Simulation summary

C6H5BrN2 [P2_1/c, monoclinic] | r²SCAN+rVV10 | hole mass (at 2° from a): 1.6 m_e | hole mass (along b): 32 m_e
Cs2K4Cu2O5 [C2/m] | r2SCAN | hole mass (along b): 10 m_e | hole mass (at 17° from the normal to the bc plane): 11 m_e | hole mass (at 17° from c): 26 m_e
C28H26N4S4 [P-1, triclinic] | r²SCAN+rVV10 | hole mass (at 2° from a): 4.3 m_e | hole mass (at 7° from the normal to the ac plane): 11 m_e
C18H10F6 [P-1, triclinic] | r²SCAN+rVV10 | hole mass (at 19° from [1−1−1]): 0.19 m_e | hole mass (at 15° from b): 1.7 m_e